Calculated properties

crystal, symmetry, theory, result
ScTa3B4, Pmm2, MACE-MPA-0 (machine-learned potential), cell volume V 93.06 Å³; number of formula units Z 1; volume per atom 11.63 Å³
monoclinic SbTeI (antimony telluride iodide), No. 12, vdW-DF3-opt2, volume of the unit cell (Z = 4) 420.8 Å³
ZrSe2, P21/c, rVV10, volume of the unit cell (12 atoms) 292.1 Å³; volume per atom 24.35 Å³
hexagonal Y3PdNiCuAl3, No. 174, PET-OMat-S (machine-learned potential), conventional cell volume 172.9 Å³; number of atoms in the cell 9
tetragonal ScGeSe, No. 129, PET-OMat-S (machine-learned potential), unit cell volume 118.3 Å³; number of formula units Z 2; volume per atom 19.71 Å³
rhombohedral ordered KCl0.8Br0.2, No. 166, GGA-PBE, unit cell volume (hexagonal axes) 1014 Å³; number of atoms in the cell 30; volume per atom 33.81 Å³
monoclinic Ca2CuGe2, No. 12, GGA-PBEsol, unit cell volume 413.0 Å³; number of formula units Z 4; volume per atom 20.65 Å³
rhombohedral TaNbMo3, No. 160, MACE-MPA-0 (machine-learned potential), "unit cell volume (hexagonal axes, Z = 3) 248.8 Å³"